DFT results

Within r2SCAN+U, Ni₃MnCl₈ in R-3m is found to have a volume of the conventional unit cell (hexagonal axes) of 766.8 Å³, a number of formula units Z of 3 and a volume per atom of 21.30 Å³.

Within HSE06, Lu₄Hf₃N₄S₆ in Pm is found to have a cell volume of 310.9 Å³ and a number of formula units Z of 1.

GaAlS₃ in Pnma was studied in HSE06, where its unit cell volume equals 419.6 Å³ and its number of atoms in the cell equals 20.

Ti4RuCu in P4/mmm was studied in r²SCAN, where its cell volume V (6 atoms) equals 91.56 Å³.

Within MACE-MPA-0 (machine-learned potential), CrSb2 in Pnn2 is found to have a volume of the conventional unit cell (Z = 2) of 137.1 Å³.

rubidium aluminate (RbAlO₂) in I-42d was studied in r²SCAN, where its unit cell volume (Z = 4) equals 247.4 Å³.

CrP2 in C2/m was studied in PET-MAD-S 1.6 (machine-learned potential), where its volume of the conventional unit cell (12 atoms) equals 151.8 Å³.

Ga₃AlP₃Sb in R3m was studied in HISS, where its unit cell volume (hexagonal axes) equals 528.6 Å³ and its number of formula units Z equals 3.